Simulation summary

## EuTe (europium telluride) (Pm-3m)
r²SCAN results
total spin moment: 7.0 μB/formula unit

## BeSi5C4N2 (P-4m2)
r²SCAN results
net moment per formula unit: 0.00 μB

## PbBiO2Br (I4mm)
r2SCAN+rVV10 results
net moment per formula unit: 0.00 μB

## Al2Si4O9F4 (C2)
r²SCAN results
magnetic moment per formula unit: 0.00 μB

## LiPH2 (Fddd)
r2SCAN+rVV10 results
total spin moment: 0.00 μB per formula unit

## Ca2HgSe3 (P-3m1)
r2SCAN+rVV10 results
total spin moment: 0.00 μB per formula unit

## CsKSn2F6 (Fm-3m)
r²SCAN results
M_tot: 0.00 μB per formula unit

## LaCuV2O7Cl (P4/mmm)
PBEsol results
total spin moment: 0.41 μB per formula unit

## V3O4 (I4132)
r²SCAN results
total magnetic moment per formula unit: 0.00 μB

## Mn4FeGa (C2/m)
r²SCAN results
magnetic moment: 0.00 μB per formula unit

## CsZnScS3 (Cmcm)
r2SCAN+rVV10 results
total magnetic moment per formula unit: 0.00 μB

## V5Au7 (C2/m)
LDA results
remark: another spin order may be lower
magnetic moment: 2.98 μB per formula unit